DFT results

compound  space group  experiment  theory  result
C₅H₈LiNO₄  P1, triclinic  -  r²SCAN+rVV10 shifted to the HSE06 gap  static index of refraction (electronic only) 1.61; high-frequency dielectric constant 2.58; refractive index at a wavelength of 589 nm 1.62; static electronic birefringence 0.066; double refraction for 589 nm light 0.070; ν$_{d}$ 64
TlCs$_{2}$P  Imm2, orthorhombic  -  r²SCAN+rVV10 shifted to the HSE06 gap  static index of refraction (electronic only) 2.80; high-frequency dielectric constant 7.84; refractive index at a wavelength of 589 nm 2.66; static electronic birefringence 0.781; double refraction for 589 nm light 1.256; threshold energy for direct absorption of 1 per micrometer 1.08 eV
BeLiKF$_{4}$  P6$_{3}$, hexagonal  -  r²SCAN shifted to the HSE06 gap  static index of refraction (electronic only) 1.33; high-frequency dielectric constant 1.78; refractive index at a wavelength of 589 nm 1.34; static electronic birefringence 0.002; double refraction for 589 nm light 0.002; ν$_{d}$ 130
Se2S  P1  -  r²SCAN+rVV10 shifted to the HSE06 gap  static index of refraction (electronic only) 2.51; high-frequency dielectric constant 6.30; refractive index at a wavelength of 589 nm 2.77; static electronic birefringence 0.414; double refraction for 589 nm light 0.566; threshold energy for direct absorption of 1 per micrometer 2.55 eV
VZn$_{2}$Rb$_{3}$F$_{9}$  P$\bar{3}$m1, trigonal  -  r²SCAN+U shifted to the HSE06 gap  static index of refraction (electronic only) 1.53; high-frequency dielectric constant 2.34; refractive index at a wavelength of 589 nm 1.54; static electronic birefringence 0.000; double refraction for 589 nm light 0.000; ν$_{d}$ 84
RbLi2P  Pmmn  -  r²SCAN shifted to the HSE06 gap  static index of refraction (electronic only) 2.29; high-frequency dielectric constant 5.26; refractive index at a wavelength of 589 nm 2.63; static electronic birefringence 0.109; double refraction for 589 nm light 0.285; threshold energy for direct absorption of 1 per micrometer 2.02 eV
K3TmSi2O7  P63/mcm  -  r²SCAN shifted to the HSE06 gap  static index of refraction (electronic only) 1.61; high-frequency dielectric constant 2.59; refractive index at a wavelength of 589 nm 1.62; static electronic birefringence 0.000; double refraction for 589 nm light 0.000; ν$_{d}$ 64
TlCeSn2Br8  P2/m  -  r²SCAN+U shifted to the HSE06 gap  static index of refraction (electronic only) 2.00; high-frequency dielectric constant 4.01; refractive index at a wavelength of 589 nm 2.08; static electronic birefringence 0.042; double refraction for 589 nm light 0.047; ν$_{d}$ 18
MoW$_{3}$Te$_{4}$Se$_{4}$  P$\bar{6}$m2, hexagonal  -  r²SCAN+rVV10 shifted to the HSE06 gap  static index of refraction (electronic only) 3.76; high-frequency dielectric constant 14.1; refractive index at a wavelength of 589 nm 4.35; static electronic birefringence 0.767; double refraction for 589 nm light 0.976; threshold energy for direct absorption of 1 per micrometer 1.49 eV
CuLi$_{6}$F$_{8}$  I4/mmm, tetragonal  -  r²SCAN shifted to the HSE06 gap  static index of refraction (electronic only) 1.40; high-frequency dielectric constant 1.96; refractive index at a wavelength of 589 nm 1.41; static electronic birefringence 0.019; double refraction for 589 nm light 0.019; ν$_{d}$ 84
RuSrO$_{3}$  Cm, monoclinic  -  r²SCAN shifted to the HSE06 gap  static index of refraction (electronic only) 3.40; high-frequency dielectric constant 11.5; static electronic birefringence 1.174; double refraction for 589 nm light 3.804; threshold energy for direct absorption of 1 per micrometer 1.28 eV
MgKAs  P4/nmm, tetragonal  -  r²SCAN+rVV10 shifted to the HSE06 gap  static index of refraction (electronic only) 2.52; high-frequency dielectric constant 6.35; refractive index at a wavelength of 589 nm 2.89; static electronic birefringence 0.042; double refraction for 589 nm light 0.154; threshold energy for direct absorption of 1 per micrometer 2.10 eV
Al$_{5}$CuTe$_{8}$  F$\bar{4}$3m, cubic  -  r²SCAN shifted to the HSE06 gap + SOC  static index of refraction (electronic only) 3.22; high-frequency dielectric constant 10.4; refractive index at a wavelength of 589 nm 3.46; threshold energy for direct absorption of 1 per micrometer 0.91 eV; calculated E$_{onset}$ − E$_{g}$ 0.21 eV; threshold energy for direct absorption of 10 per micrometer 2.64 eV
C$_{9}$H$_{20}$N$_{4}$  Cmc2$_{1}$, orthorhombic  -  r²SCAN+rVV10 shifted to the HSE06 gap  static index of refraction (electronic only) 1.65; high-frequency dielectric constant 2.71; refractive index at a wavelength of 589 nm 1.67; static electronic birefringence 0.179; double refraction for 589 nm light 0.199; ν$_{d}$ 45
Na$_{2}$B$_{2}$S$_{5}$  Pnma, orthorhombic  -  r²SCAN shifted to the HSE06 gap  static index of refraction (electronic only) 2.00; high-frequency dielectric constant 4.00; refractive index at a wavelength of 589 nm 2.07; static electronic birefringence 0.427; double refraction for 589 nm light 0.483; ν$_{d}$ 18
V$_{2}$Nb$_{2}$BaO$_{11}$  R$\bar{3}$m, rhombohedral  -  r²SCAN shifted to the HSE06 gap  static index of refraction (electronic only) 2.08; high-frequency dielectric constant 4.31; refractive index at a wavelength of 589 nm 2.16; static electronic birefringence 0.005; double refraction for 589 nm light 0.006; ν$_{d}$ 19
BiPtO3  P21/m  -  r²SCAN shifted to the HSE06 gap  static index of refraction (electronic only) 2.88; high-frequency dielectric constant 8.32; refractive index at a wavelength of 589 nm 3.21; static electronic birefringence 0.024; double refraction for 589 nm light 0.072; threshold energy for direct absorption of 1 per micrometer 2.32 eV
Ta$_{2}$O$_{5}$  Pbam, orthorhombic  Ta2O5 (phase not stated): refractive index = 2.28 (at 400 nm), electronic permittivity = 4.84 (from refractive index squared)  r²SCAN shifted to the HSE06 gap  static index of refraction (electronic only) 1.88; high-frequency dielectric constant 3.53; refractive index at a wavelength of 589 nm 1.92; static electronic birefringence 0.080; double refraction for 589 nm light 0.089; ν$_{d}$ 29
KFeRhSe3  P-1  -  r²SCAN shifted to the HSE06 gap  static index of refraction (electronic only) 3.02; high-frequency dielectric constant 9.12; refractive index at a wavelength of 589 nm 2.96; static electronic birefringence 0.808; double refraction for 589 nm light 0.729; threshold energy for direct absorption of 1 per micrometer 1.61 eV
Ca$_{2}$BaAs$_{2}$  P$\bar{3}$m1, trigonal  -  r²SCAN+rVV10 shifted to the HSE06 gap  static index of refraction (electronic only) 2.55; high-frequency dielectric constant 6.50; refractive index at a wavelength of 589 nm 2.98; static electronic birefringence 0.040; double refraction for 589 nm light 0.064; threshold energy for direct absorption of 1 per micrometer 2.22 eV
α-lithium amidoborane (LiBNH$_{5}$)  -  -  r²SCAN+rVV10 shifted to the HSE06 gap  static index of refraction (electronic only) 1.63; high-frequency dielectric constant 2.64; refractive index at a wavelength of 589 nm 1.64; static electronic birefringence 0.017; double refraction for 589 nm light 0.018; ν$_{d}$ 52
Rb4Sr3UO8  R-3m  -  r²SCAN shifted to the HSE06 gap  static index of refraction (electronic only) 1.81; high-frequency dielectric constant 3.27; refractive index at a wavelength of 589 nm 1.85; static electronic birefringence 0.040; double refraction for 589 nm light 0.053; threshold energy for direct absorption of 1 per micrometer 2.77 eV
Rb2SiTeSe2  C2/m  -  r²SCAN+rVV10 shifted to the HSE06 gap  static index of refraction (electronic only) 2.09; high-frequency dielectric constant 4.38; refractive index at a wavelength of 589 nm 2.20; static electronic birefringence 0.203; double refraction for 589 nm light 0.273; threshold energy for direct absorption of 1 per micrometer 3.02 eV
CuKS  Pnma, orthorhombic  -  r²SCAN+rVV10 shifted to the HSE06 gap  static index of refraction (electronic only) 1.94; high-frequency dielectric constant 3.78; refractive index at a wavelength of 589 nm 2.07; static electronic birefringence 0.329; double refraction for 589 nm light 0.490; ν$_{d}$ 8.3
Na4BaSb2  R-3m  -  r²SCAN+rVV10 shifted to the HSE06 gap  static index of refraction (electronic only) 2.87; high-frequency dielectric constant 8.26; refractive index at a wavelength of 589 nm 4.34; static electronic birefringence 0.051; double refraction for 589 nm light 0.069; threshold energy for direct absorption of 1 per micrometer 1.49 eV
Nb$_{3}$Rb$_{5}$OF$_{18}$  I4cm, tetragonal  -  r²SCAN shifted to the HSE06 gap  static index of refraction (electronic only) 1.53; high-frequency dielectric constant 2.33; refractive index at a wavelength of 589 nm 1.54; static electronic birefringence 0.036; double refraction for 589 nm light 0.040; ν$_{d}$ 59
AgYCaS$_{3}$  C2/m, monoclinic  -  r²SCAN shifted to the HSE06 gap  static index of refraction (electronic only) 2.46; high-frequency dielectric constant 6.04; refractive index at a wavelength of 589 nm 2.63; static electronic birefringence 0.040; double refraction for 589 nm light 0.058; threshold energy for direct absorption of 1 per micrometer 2.55 eV
ScInB$_{2}$O$_{6}$  R$\bar{3}$, rhombohedral  -  r²SCAN shifted to the HSE06 gap  static index of refraction (electronic only) 1.82; high-frequency dielectric constant 3.31; refractive index at a wavelength of 589 nm 1.84; static electronic birefringence 0.070; double refraction for 589 nm light 0.073; ν$_{d}$ 51
ZnSb2O6  P42/mnm  -  r²SCAN shifted to the HSE06 gap  static index of refraction (electronic only) 1.97; high-frequency dielectric constant 3.86; refractive index at a wavelength of 589 nm 2.01; static electronic birefringence 0.080; double refraction for 589 nm light 0.075; ν$_{d}$ 29
Ti$_{2}$Cd$_{2}$BaO$_{7}$  Imm2, orthorhombic  -  r²SCAN shifted to the HSE06 gap  static index of refraction (electronic only) 2.07; high-frequency dielectric constant 4.29; refractive index at a wavelength of 589 nm 2.14; static electronic birefringence 0.102; double refraction for 589 nm light 0.138; ν$_{d}$ 22
La$_{4}$Ca$_{3}$O$_{9}$  R3, rhombohedral  -  r²SCAN shifted to the HSE06 gap  static index of refraction (electronic only) 1.90; high-frequency dielectric constant 3.61; refractive index at a wavelength of 589 nm 1.94; static electronic birefringence 0.028; double refraction for 589 nm light 0.030; ν$_{d}$ 37
Ba(OH)I  Pnma  -  r²SCAN+rVV10 shifted to the HSE06 gap  static index of refraction (electronic only) 1.87; high-frequency dielectric constant 3.51; refractive index at a wavelength of 589 nm 1.92; static electronic birefringence 0.037; double refraction for 589 nm light 0.042; ν$_{d}$ 30